Computed values

At the r2SCAN level, Sr3LaRh8 [R3m] shows a bulk modulus of 125 GPa.

At the PBEsol level, rhombohedral Ga$_{2}$InScN$_{4}$ [R$\bar{3}$m, no. 166] (-1.2% biaxial strain in the (0001) plane) shows a total energy per atom referenced to zero strain of 4.863 meV/atom and a mean in-plane stress (negative in compression) of -6.106 GPa.

According to r²SCAN+U, YMn2AlO2(BO3)2 [Pc] has a ΔE$_{f}$ of -2.85 eV per atom.

According to r²SCAN+rVV10, triclinic C$_{10}$H$_{16}$N$_{10}$OS$_{2}$ [P$\bar{1}$, no. 2] has a ΔE$_{f}$ of -0.11 eV per atom.

According to r²SCAN+rVV10, a-SiB$_{0.852}$ (2.244 g/cm3) (remark: a learned potential made the glass) has an elastic modulus (E) of 140.310 GPa, a mean coordination of 4.717, an average bond length of 2.078 Å, a formation energy E$_{f}$ of 0.323 eV per atom and a pressure (−Tr(σ)/3) of -4.170 GPa.

According to r²SCAN+rVV10, rhombohedral ZnNiCaSr [R3m, no. 160] has a ΔE$_{f}$ of -0.14 eV per atom.

According to r²SCAN+rVV10, triclinic CuC$_{10}$N$_{2}$H$_{6}$Br$_{6}$ [P$\bar{1}$, no. 2] has a magnitude of C$_{Q}$(N) of 2.53 MHz and a position of the highest-frequency peak in the nitrogen NQR spectrum of 2.04 MHz.

At the r2SCAN level, CaBi2O5 [P21/c] shows an EFG tensor eigenvalue V$_{zz}$ for Ca of 2.60 ×10²¹ V/m², an EFG asymmetry parameter η at the Ca site of 0.82, a magnitude of C$_{Q}$(Ca) of 2.56 MHz and a position of the highest-frequency peak in the calcium NQR spectrum of 0.509 MHz.

At the r2SCAN level, tetragonal ZnPd$_{4}$Ba$_{2}$Sb$_{3}$ [P$\bar{4}$m2, no. 115] shows a N(E$_{F}$) of 0.47 per eV per atom.

At the r2SCAN level, orthorhombic yttrium borate [Cmcm, no. 63] (at 300 K) shows a median mean free path (MFP) of heat-conducting phonons of 67 nm, a median group velocity v$_{g}$ of the heat carriers of 4.2 km s⁻¹ and a median relaxation time τ of the heat carriers of 12 ps.

According to r2SCAN, tetragonal Bi$_{2}$Ti$_{2}$ZrSc [I4mm, no. 107] has a scandium 3d occupation number per atom of 2.0, a band center ε_3d − E$_{F}$ of occupied Sc states of -1.69 eV, a zirconium 4d occupation number per atom of 3.3, a band center ε_4d − E$_{F}$ of occupied Zr states of -1.85 eV, a titanium 3d occupation number per atom of 3.0 and a band center ε_3d − E$_{F}$ of occupied Ti states of -1.42 eV.

According to HSE06+D3, tetragonal BeZn$_{3}$Se$_{4}$ [I$\bar{4}$2m, no. 121] has an average volume per atom of 20.6 Å³/atom.

At the r2SCAN level, La2CuN [Cmcm] shows an interband ε$_{2}$ at 0.5 eV of 34, an interband ε$_{2}$ at 0.75 eV of 17, an interband ε$_{2}$ at 1 eV of 14, an interband ε$_{2}$ at 1.25 eV of 13, an interband ε$_{2}$ at 1.5 eV of 12 and an interband ε$_{2}$ at 2 eV of 10.

At the r²SCAN with HSE06's shift level, a-Ga$_{25}$Zn$_{9.4}$W$_{4.7}$O$_{60.9}$ (remark: a learned potential made the glass) shows a refractive index at 633 nm of 1.905.

According to r²SCAN+rVV10, PbSmCuSe3 [Cmcm] has a conduction-band density-of-states effective mass of 2.0 m_0, a CB effective density of states at 300 K of 7.3e+19 cm⁻³, a ΔE to next CB of 0.16 eV, an effective mass of holes of 1.4 m_0, an effective hole mass for density of states calculations of 2.5 m_0 and an effective density of states in the valence band at 300 K of 1e+20 cm⁻³.

At the r2SCAN level, monoclinic CsC$_{4}$O$_{2}$N$_{2}$H$_{3}$S [C2/m, no. 12] shows a C44 of 8.9 GPa, a C55 of 7.4 GPa, a C66 of 3.9 GPa, a C15 of -3.1 GPa, a C25 of -4.4 GPa and a C35 of -10.4 GPa.

At the r2SCAN level, Ir2DySi2 [P4/nmm, no. 129] shows a reflectance at 450 nm of 45 %, a reflectance at 550 nm of 48 %, a reflectance at 633 nm of 53 % and a reflectance at 650 nm of 53 %.

At the r2SCAN level, Zr(SeO3)2 [P21/c] shows an ε$_{inf}$ of 3.50, an ionic contribution to the dielectric constant of 10.2, a n of 1.87, a birefringence of 0.168, a normal-incidence reflectivity from ε$_{∞}$ of 0.092 and an electronic polarizability of 15.6 Å³ per formula unit.

According to r2SCAN, orthorhombic RuSm$_{3}$O$_{7}$ [Amm2, no. 38] has a vibrational free energy at 50 K of 59 meV/atom, a vibrational free energy at 100 K of 57 meV/atom, a vibrational free energy at 200 K of 46 meV/atom, a vibrational free energy at 298 K of 27 meV/atom, a vibrational free energy at 600 K of -68 meV/atom and a vibrational free energy at 1000 K of -251 meV/atom.

According to r2SCAN, the (101) surface of BaSrScGaSnO3 [P4/nmm] has a work function Φ of 2.81 eV.

At the r2SCAN level, a small hole polaron in tetragonal Sr$_{2}$TeF$_{2}$ [I4/mmm, no. 139] shows a self-trapping energy of 0.11 eV, an energy level above the valence band maximum of 0.92 eV and a lattice distortion energy of 0.81 eV.

According to r2SCAN, trigonal GaBiO$_{3}$ [P3$_{1}$, no. 144] has an average volume per atom of 12.6 Å³/atom.

According to r2SCAN, orthorhombic AuMg$_{4}$Ba [Pmma, no. 51] has a ħω_p (intraband, unscreened) of 3.82 eV, a minimum unscreened plasma energy over polarizations of 2.41 eV, a lowest plasmon energy ħω_pl of 9.17 eV, a negative of the ratio of the real to the imaginary part of the permittivity at 633 nm of 0.71, a solar energy absorption of an opaque layer of 31 % and a visible light transmittance of a 10 nm film of 30 %.

According to CCSD(T) embedded in RPA+, In hopping between interstitial positions in α-quartz germanium oxide (3+ charge state) (remark: this method missed its lab check) has a [0 0 1] migration barrier of 0.45 eV.